Valence-band holes in barium magnesium copper phosphide Ba3Mg2Cu2P4 (space group P-3m1) was studied in r2SCAN+SOC (remark: The undoped crystal's own electrons and holes change the coefficient by 10 μV/K or more up to 10¹⁸ per cm³ at 300 K, up to 10¹⁹ at 600 K and up to 10²⁰ at 900 K, and the second set's often at heavier doping and lower temperature too. Those values hang on the gap, and on giving electrons and holes the same relaxation time. r2SCAN usually makes a gap too narrow. HSE06 gives these bands a gap of 0.72 eV), where its Seebeck coefficient at 600 K and a carrier concentration of 1e+18 cm⁻³ equals 92 μV/K, its Seebeck coefficient at 600 K and a carrier concentration of 1e+19 cm⁻³ equals 203 μV/K, its Seebeck coefficient at 600 K and a carrier concentration of 1e+20 cm⁻³ equals 143 μV/K and its Seebeck coefficient at 600 K and a carrier concentration of 1e+21 cm⁻³ equals 54 μV/K.

Negative charge carriers (e⁻) in thorium chloride ThCl4 (space group I41/a) was studied in HSE06+SOC (remark: The electrons are so heavy that they may hop rather than move in bands, which the calculation assumes), where its Seebeck coefficient at 600 K and a carrier concentration of 1e+18 cm⁻³ equals -852 μV/K, its Seebeck coefficient at 600 K and a carrier concentration of 1e+19 cm⁻³ equals -653 μV/K, its Seebeck coefficient at 600 K and a carrier concentration of 1e+20 cm⁻³ equals -455 μV/K and its Seebeck coefficient at 600 K and a carrier concentration of 1e+21 cm⁻³ equals -256 μV/K.

Holes in MgCN2 (space group R-3m) was studied in r2SCAN+SOC, where its Seebeck coefficient at 600 K and a carrier concentration of 1e+18 cm⁻³ equals 737 μV/K, its Seebeck coefficient at 600 K and a carrier concentration of 1e+19 cm⁻³ equals 539 μV/K, its Seebeck coefficient at 600 K and a carrier concentration of 1e+20 cm⁻³ equals 342 μV/K and its Seebeck coefficient at 600 K and a carrier concentration of 1e+21 cm⁻³ equals 160 μV/K.

Within HSE06+SOC, holes in Ba3MgSb2O9 (space group P63/mmc) is found to have a Seebeck coefficient at 600 K and a carrier concentration of 1e+18 cm⁻³ of 772 μV/K, a Seebeck coefficient at 600 K and a carrier concentration of 1e+19 cm⁻³ of 574 μV/K, a Seebeck coefficient at 600 K and a carrier concentration of 1e+20 cm⁻³ of 379 μV/K and a Seebeck coefficient at 600 K and a carrier concentration of 1e+21 cm⁻³ of 201 μV/K.

Negative charge carriers (e⁻) in NaCl-type HfC was studied in HSE06+SOC, where its Seebeck coefficient at 600 K and a carrier concentration of 1e+18 cm⁻³ equals -18 μV/K, its Seebeck coefficient at 600 K and a carrier concentration of 1e+19 cm⁻³ equals -18 μV/K, its Seebeck coefficient at 600 K and a carrier concentration of 1e+20 cm⁻³ equals -18 μV/K and its Seebeck coefficient at 600 K and a carrier concentration of 1e+21 cm⁻³ equals -17 μV/K.

Electrons in MgSnN2 (space group Pna21) was studied in r2SCAN+SOC, where its Seebeck coefficient at 600 K and a carrier concentration of 1e+18 cm⁻³ equals -370 μV/K, its Seebeck coefficient at 600 K and a carrier concentration of 1e+19 cm⁻³ equals -184 μV/K and its Seebeck coefficient at 600 K and a carrier concentration of 1e+20 cm⁻³ equals -59 μV/K.

Within r2SCAN+SOC, valence-band holes in strontium calcium bismuth sulfide Sr2Ca2Bi2S (space group I4/mmm) (remark: The undoped crystal's own electrons and holes change the coefficient by 10 μV/K or more up to 10¹⁸ per cm³ at 900 K, and the second set's often at heavier doping and lower temperature too. Those values hang on the gap, and on giving electrons and holes the same relaxation time. r2SCAN usually makes a gap too narrow) is found to have a Seebeck coefficient at 600 K and a carrier concentration of 1e+18 cm⁻³ of 471 μV/K, a Seebeck coefficient at 600 K and a carrier concentration of 1e+19 cm⁻³ of 284 μV/K, a Seebeck coefficient at 600 K and a carrier concentration of 1e+20 cm⁻³ of 137 μV/K and a Seebeck coefficient at 600 K and a carrier concentration of 1e+21 cm⁻³ of 31 μV/K.

Negative charge carriers (e⁻) in lead zirconium oxide PbZr3O8 (space group I-42m) was studied in r2SCAN+SOC, where its Seebeck coefficient at 600 K and a carrier concentration of 1e+18 cm⁻³ equals -585 μV/K, its Seebeck coefficient at 600 K and a carrier concentration of 1e+19 cm⁻³ equals -388 μV/K, its Seebeck coefficient at 600 K and a carrier concentration of 1e+20 cm⁻³ equals -202 μV/K and its Seebeck coefficient at 600 K and a carrier concentration of 1e+21 cm⁻³ equals -78 μV/K.

Negative charge carriers (e⁻) in calcium palladium oxide Ca2Pd3O8 (space group R-3m) was studied in r2SCAN+SOC (remark: The undoped crystal's own electrons and holes change the coefficient by 10 μV/K or more up to 10¹⁸ per cm³ at 900 K, and the second set's often at heavier doping and lower temperature too. Those values hang on the gap, and on giving electrons and holes the same relaxation time. r2SCAN usually makes a gap too narrow. HSE06 gives these bands a gap of 2.78 eV), where its Seebeck coefficient at 600 K and a carrier concentration of 1e+18 cm⁻³ equals -762 μV/K, its Seebeck coefficient at 600 K and a carrier concentration of 1e+19 cm⁻³ equals -563 μV/K, its Seebeck coefficient at 600 K and a carrier concentration of 1e+20 cm⁻³ equals -365 μV/K and its Seebeck coefficient at 600 K and a carrier concentration of 1e+21 cm⁻³ equals -166 μV/K.

Electrons in Sr5CaAl2O8F2 (space group Fmm2) was studied in r2SCAN+SOC, where its Seebeck coefficient at 600 K and a carrier concentration of 1e+18 cm⁻³ equals -476 μV/K, its Seebeck coefficient at 600 K and a carrier concentration of 1e+19 cm⁻³ equals -282 μV/K, its Seebeck coefficient at 600 K and a carrier concentration of 1e+20 cm⁻³ equals -118 μV/K and its Seebeck coefficient at 600 K and a carrier concentration of 1e+21 cm⁻³ equals -73 μV/K.

Within r2SCAN+SOC, electrons in CdZnGe2P4 (space group I-4) is found to have a Seebeck coefficient at 600 K and a carrier concentration of 1e+18 cm⁻³ of -514 μV/K, a Seebeck coefficient at 600 K and a carrier concentration of 1e+19 cm⁻³ of -321 μV/K, a Seebeck coefficient at 600 K and a carrier concentration of 1e+20 cm⁻³ of -165 μV/K and a Seebeck coefficient at 600 K and a carrier concentration of 1e+21 cm⁻³ of -96 μV/K.

Valence-band holes in F6 Ge1 K2 (space group P-3m1) was studied in HSE06+SOC (remark: The holes are so heavy that they may hop rather than move in bands, which the calculation assumes), where its Seebeck coefficient at 600 K and a carrier concentration of 1e+18 cm⁻³ equals 920 μV/K, its Seebeck coefficient at 600 K and a carrier concentration of 1e+19 cm⁻³ equals 722 μV/K, its Seebeck coefficient at 600 K and a carrier concentration of 1e+20 cm⁻³ equals 524 μV/K and its Seebeck coefficient at 600 K and a carrier concentration of 1e+21 cm⁻³ equals 324 μV/K.